When iron(III) bromide (R-3, rhombohedral) is calculated with r²SCAN+rVV10, the density ρ is 4.53 g cm⁻³, the E<sub>hull</sub> (compound itself excluded from the hull) is -47 meV/atom and the E<sub>coh</sub> per atom is 3.02 eV per atom. In experiments on it, the density is 4.5 g/cm³ (hexagonal) and the cohesive energy is 2.64 eV per atom (heats of formation).
We ran r²SCAN+rVV10 on HoTeF (R-3m, rhombohedral) and found that its density ρ is 6.86 g cm⁻³.
We ran r2SCAN on BaPt<sub>2</sub>B<sub>2</sub> (Fddd, orthorhombic) and found that its density ρ is 10.75 g cm⁻³, its E<sub>coh</sub> per atom is 5.68 eV per atom and its Fermi-level density of states is 0.48 per eV per atom.
We ran r2SCAN on RbTlWO<sub>4</sub> (C2/c, monoclinic) and found that its density ρ is 6.73 g cm⁻³, its E<sub>hull</sub> (compound itself excluded from the hull) is 4 meV/atom and its E<sub>coh</sub> per atom is 5.22 eV per atom.
We ran PBE on MnHfTa2O6 (P1) and found that its density ρ is 9.70 g cm⁻³, its E<sub>hull</sub> (compound itself excluded from the hull) is 397 meV/atom, its E<sub>coh</sub> per atom is 6.79 eV per atom and its Fermi-level density of states is 0.09 per eV per atom.
When hydroromarchite (Sn<sub>3</sub>O<sub>2</sub>(OH)<sub>2</sub>) is calculated with r²SCAN+rVV10, the density ρ is 5.10 g cm⁻³, the E<sub>hull</sub> (compound itself excluded from the hull) is 35 meV/atom and the E<sub>coh</sub> per atom is 4.24 eV per atom. In the lab, Sn3O2(OH)2 (hydroromarchite) shows a density of 4.8 g/cm³ (from X-ray cell).
When elpasolite CLYC is calculated with r²SCAN+rVV10, the density ρ is 3.41 g cm⁻³, the E<sub>hull</sub> (compound itself excluded from the hull) is -28 meV/atom and the E<sub>coh</sub> per atom is 4.08 eV per atom. In experiments on Cs2LiYCl6 (Fm-3m), the density is 3.31 g/cm³.
When PrTi<sub>3</sub>Bi<sub>4</sub> (Fmmm, orthorhombic) is calculated with r2SCAN, the density ρ is 9.56 g cm⁻³, the E<sub>hull</sub> (compound itself excluded from the hull) is -33 meV/atom and the Fermi-level density of states is 0.37 per eV per atom.
When Fe2Co4ZnAs (P4/mmm) is calculated with r2SCAN, the density ρ is 8.84 g cm⁻³, the E<sub>hull</sub> (compound itself excluded from the hull) is 49 meV/atom, the E<sub>coh</sub> per atom is 4.20 eV per atom and the Fermi-level density of states is 0.23 per eV per atom.
We ran r²SCAN+rVV10 on Ac<sub>3</sub>Cu<sub>3</sub>Sb<sub>4</sub> (I-43d, cubic) and found that its density ρ is 8.76 g cm⁻³, its E<sub>hull</sub> (compound itself excluded from the hull) is 10 meV/atom and its E<sub>coh</sub> per atom is 4.42 eV per atom.
When La<sub>2</sub>NiTiO<sub>6</sub> (P2<sub>1</sub>/m, monoclinic) is calculated with PBE, the density ρ is 6.43 g cm⁻³, the E<sub>hull</sub> (compound itself excluded from the hull) is 63 meV/atom and the E<sub>coh</sub> per atom is 6.55 eV per atom.
When TlLuF6 (P-6) is calculated with r²SCAN+rVV10, the density ρ is 8.11 g cm⁻³, the E<sub>hull</sub> (compound itself excluded from the hull) is 21 meV/atom and the E<sub>coh</sub> per atom is 4.77 eV per atom.